First-principles data

Within r2SCAN, BaO$_{8}$Si$_{3}$Zn [P$\bar{1}$] is found to have a Fröhlich coupling constant α for electrons of 2.90, an electron polaron binding energy of 154 meV, a polaronic electron mass of 0.87 m₀ and a mean energy of the longitudinal polar phonons of 51 meV.
Within r2SCAN, AgPS$_{4}$Zn [Pna2$_{1}$] is found to have a Fröhlich coupling constant α for electrons of 1.26, an electron polaron binding energy of 40 meV, a polaronic electron mass of 1.3 m₀, a valence-band Fröhlich constant of 1.25, an E$_{b}$ (hole polaron) of 40 meV and a hole polaron effective mass of 1.3 m₀.
Li-natrolite (Li$_{2}$Al$_{2}$Si$_{3}$O$_{10}$·2H$_{2}$O) was studied in r2SCAN, where its Fröhlich coupling constant α for electrons equals 3.13, its electron polaron binding energy equals 216 meV, its polaronic electron mass equals 1.0 m₀ and its mean energy of the longitudinal polar phonons equals 66 meV.
LiDyO2 [Pnma] was studied in r2SCAN, where its Fröhlich coupling constant α for electrons equals 2.96, its electron polaron binding energy equals 216 meV and its mean energy of the longitudinal polar phonons equals 70 meV.
BiTeCl [P63mc] was studied in r²SCAN+rVV10 and r²SCAN, where its Fröhlich coupling constant α for electrons equals 0.967, its electron polaron binding energy equals 20 meV, its polaronic electron mass equals 0.26 m₀, its valence-band Fröhlich constant equals 1.92, its E$_{b}$ (hole polaron) equals 40 meV and its hole polaron effective mass equals 1.3 m₀.
Within r2SCAN, CaCs$_{4}$F$_{12}$Mg$_{3}$ [R$\bar{3}$m] is found to have a Fröhlich coupling constant α for electrons of 4.00, an electron polaron binding energy of 161 meV, a polaronic electron mass of 1.2 m₀, a valence-band Fröhlich constant of 27.7 and a mean energy of the longitudinal polar phonons of 38 meV.
Within r2SCAN, RhSbSe [P2$_{1}$3] is found to have a Fröhlich coupling constant α for electrons of 0.394, an electron polaron binding energy of 10 meV, a polaronic electron mass of 2.4 m₀, a valence-band Fröhlich constant of 0.151, an E$_{b}$ (hole polaron) of 3.9 meV and a hole polaron effective mass of 0.37 m₀.
HNaO$_{7}$P$_{2}$Zn [P$\bar{1}$] was studied in r2SCAN, where its Fröhlich coupling constant α for electrons equals 2.62, its electron polaron binding energy equals 188 meV, its polaronic electron mass equals 0.82 m₀, its valence-band Fröhlich constant equals 9.85 and its mean energy of the longitudinal polar phonons equals 69 meV.
Within r²SCAN+rVV10 and r²SCAN, ordered Mg$_{0.5}$Cd$_{0.5}$Se$_{0.5}$S$_{0.5}$ [R3m] is found to have a Fröhlich coupling constant α for electrons of 0.615, an electron polaron binding energy of 23 meV, a polaronic electron mass of 0.20 m₀, a valence-band Fröhlich constant of 1.34, an E$_{b}$ (hole polaron) of 51 meV and a hole polaron effective mass of 1.1 m₀.
Within r2SCAN, Al$_{3}$ClK$_{4}$O$_{12}$Si$_{3}$ [P$\bar{4}$3n] is found to have a Fröhlich coupling constant α for electrons of 2.67, an electron polaron binding energy of 164 meV, a polaronic electron mass of 0.90 m₀ and a mean energy of the longitudinal polar phonons of 59 meV.
Within r2SCAN, thallium hexafluoroarsenate [R$\bar{3}$] is found to have a Fröhlich coupling constant α for electrons of 8.35, a valence-band Fröhlich constant of 18.1 and a mean energy of the longitudinal polar phonons of 21 meV.
Lu$_{3}$O$_{7}$Ta [P$\bar{1}$] was studied in r2SCAN, where its Fröhlich coupling constant α for electrons equals 4.82, its electron polaron binding energy equals 344 meV, its valence-band Fröhlich constant equals 4.19, its E$_{b}$ (hole polaron) equals 294 meV and its mean energy of the longitudinal polar phonons equals 66 meV.
Ag$_{5}$O$_{4}$PTe [P4/nmm] was studied in r2SCAN, where its Fröhlich coupling constant α for electrons equals 1.05, its electron polaron binding energy equals 26 meV, its polaronic electron mass equals 0.34 m₀, its valence-band Fröhlich constant equals 1.67, its E$_{b}$ (hole polaron) equals 41 meV and its hole polaron effective mass equals 0.77 m₀.
Within r2SCAN, ordered Mg$_{0.25}$Cd$_{0.75}$O [P$\bar{4}$3m] is found to have a Fröhlich coupling constant α for electrons of 0.663, an electron polaron binding energy of 39 meV, a polaronic electron mass of 0.21 m₀ and a mean energy of the longitudinal polar phonons of 58 meV.
Within r²SCAN+rVV10 and r²SCAN, ZrSnS3 [Pnma] is found to have a Fröhlich coupling constant α for electrons of 1.91, an electron polaron binding energy of 56 meV, a polaronic electron mass of 1.8 m₀, a valence-band Fröhlich constant of 1.36, an E$_{b}$ (hole polaron) of 41 meV and a hole polaron effective mass of 0.87 m₀.
Within r²SCAN+rVV10 and r²SCAN, Bi$_{3}$Ca$_{5}$F [I4/mcm] is found to have a Fröhlich coupling constant α for electrons of 0.459, an electron polaron binding energy of 9.3 meV, a polaronic electron mass of 0.15 m₀, a valence-band Fröhlich constant of 0.652, an E$_{b}$ (hole polaron) of 13 meV and a hole polaron effective mass of 0.30 m₀.
bismuth oxyiodate [Pca2$_{1}$] was studied in r²SCAN+rVV10 and r²SCAN, where its Fröhlich coupling constant α for electrons equals 2.01, its electron polaron binding energy equals 92 meV, its polaronic electron mass equals 0.73 m₀, its valence-band Fröhlich constant equals 6.09 and its mean energy of the longitudinal polar phonons equals 45 meV.
Within r²SCAN+rVV10 and r²SCAN, C$_{16}$H$_{16}$CdN$_{6}$O$_{8}$ [P$\bar{1}$] is found to have a Fröhlich coupling constant α for electrons of 8.64, a valence-band Fröhlich constant of 6.65 and a mean energy of the longitudinal polar phonons of 31 meV.
La3BiO4Se3 [Amm2] was studied in r2SCAN, where its Fröhlich coupling constant α for electrons equals 1.95, its electron polaron binding energy equals 59 meV, its polaronic electron mass equals 0.51 m₀, its valence-band Fröhlich constant equals 2.85, its E$_{b}$ (hole polaron) equals 83 meV and its hole polaron effective mass equals 2.3 m₀.
Mg$_{2}$O$_{8}$P$_{2}$Sr [P$\bar{3}$] was studied in r2SCAN, where its Fröhlich coupling constant α for electrons equals 3.76, its electron polaron binding energy equals 184 meV, its polaronic electron mass equals 1.2 m₀ and its mean energy of the longitudinal polar phonons equals 46 meV.
KO3PdSm [C2/m] was studied in r2SCAN, where its Fröhlich coupling constant α for electrons equals 2.49, its electron polaron binding energy equals 119 meV and its mean energy of the longitudinal polar phonons equals 45 meV.
lead polonide [Fm$\bar{3}$m] was studied in r²SCAN+rVV10 and r²SCAN, where its Fröhlich coupling constant α for electrons equals 0.301, its electron polaron binding energy equals 3.5 meV, its polaronic electron mass equals 0.10 m₀, its valence-band Fröhlich constant equals 0.322, its E$_{b}$ (hole polaron) equals 3.7 meV and its hole polaron effective mass equals 0.11 m₀.
magnesium tungstate [P2/c] was studied in r2SCAN, where its Fröhlich coupling constant α for electrons equals 3.14, its electron polaron binding energy equals 274 meV, its polaronic electron mass equals 4.3 m₀, its valence-band Fröhlich constant equals 3.33, its E$_{b}$ (hole polaron) equals 291 meV and its hole polaron effective mass equals 5.1 m₀.
BaYInO4 [P21/c] was studied in r2SCAN, where its Fröhlich coupling constant α for electrons equals 1.81, its electron polaron binding energy equals 107 meV, its polaronic electron mass equals 0.53 m₀, its valence-band Fröhlich constant equals 4.34, its E$_{b}$ (hole polaron) equals 264 meV and its mean energy of the longitudinal polar phonons equals 57 meV.